Computed values

Formula, Symmetry, Theory, Result
Hf3ZnAl2, "P4/mmm, tetragonal", optPBE-vdW, cell volume (Z = 1) 112.1 Å³
Mg3HgZn2S2Se4, "P1, triclinic", DFT-LDA, cell volume 284.6 Å³; number of atoms in the cell 12; volume per atom 23.71 Å³
Ta2NiRuB4, Cm, r²SCAN, cell volume (Z = 2) 163.0 Å³
ZrNi2In5, "I4/mmm, tetragonal", GGA-PBEsol, cell volume (16 atoms) 293.4 Å³
orthorhombic lanthanum yttrium oxide, "Pnma, orthorhombic", r2SCANh, cell volume 304.0 Å³; number of atoms in the cell 20; volume per atom 15.20 Å³
ilmenite-type potassium metaantimonate, -, GGA-PBEsol, "cell volume (hexagonal axes, Z = 6) 463.1 Å³; volume per atom 15.44 Å³"
LaGeTe, P4/nmm, GGA-PBE, cell volume 174.2 Å³; number of atoms in the cell 6
NiAs-type CoSe, P63/mmc, r²SCAN, cell volume 62.60 Å³; number of atoms in the cell 4; volume per atom 15.65 Å³
Ba2MgS2Br2, I4/mmm, r2SCAN0, cell volume (14 atoms) 407.4 Å³
NaAg2TlSe2, "P-3m1, trigonal", GAM, cell volume 169.2 Å³; number of atoms in the cell 6
In2GaN3, "Pm, monoclinic", GFN1-xTB (tight binding), cell volume (Z = 2) 187.7 Å³
InGa3P4, "Pm, monoclinic", GGA-PBEsol, cell volume 170.8 Å³; number of formula units Z 1